According to r2SCAN, Pt3CuSi5 (C2/c) has a number of electrons in occupied 5d states per Pt atom of 8.9, a Pt 5d-band center vs. EF (occupied states) of -5.01 eV, a number of electrons in occupied 3d states per Cu atom of 9.7, a Cu 3d-band center vs. EF (occupied states) of -2.73 eV, a number of electrons in occupied 3p states per Si atom of 2.7 and a Si 3p-band center vs. EF (occupied states) of -4.54 eV.

According to r2SCAN+U, maricite NaMnPO4 has an AFM–PM transition temperature TN of 16 K, a T_ord (mean field) of 21 K, a Curie–Weiss temperature of -20 K, a spin-wave bandwidth of 2.2 meV, a max. magnon speed of 1.1 km/s and a lowest magnon velocity of 0.78 km/s.